Simulation summary

[PBE] As4Be5Na2 in #8: formation energy per atom = -0.21 eV per atom